α-quartz SiO2 (space group P3221), As on Si's site next to interstitial H
functional: DFT-HSE06
remark: shallow levels aren't counted
lowest stable charge: -2 e

IGZO (InGaZnO$_{4}$) (space group P2/m), V$_{\mathrm{O}}$–V$_{\mathrm{Ga}}$ pair, an ordered alloy
functional: DFT-HSE06
remark: shallow levels aren't counted
lowest stable charge: -1 e

zinc-blende SiGe (space group F-43m), P on Si's site next to interstitial H, an ordered alloy
functional: DFT-HSE06
remark: shallow levels aren't counted
lowest stable charge: 0 e

β-silicon nitride, O$_{\mathrm{i}}$ center
functional: DFT-HSE06
remark: the host may rearrange around O_i(-2); shallow levels aren't counted
lowest stable charge: -2 e

m-hafnia, V$_{\mathrm{O}}$–N$_{\mathrm{O}}$ pair
functional: DFT-HSE06
remark: shallow levels aren't counted
lowest stable charge: -2 e

zircon-type hafnium silicate, La$_{\mathrm{Hf}}$–B$_{\mathrm{Si}}$ pair
functional: DFT-HSE06
remark: shallow levels aren't counted
lowest stable charge: -2 e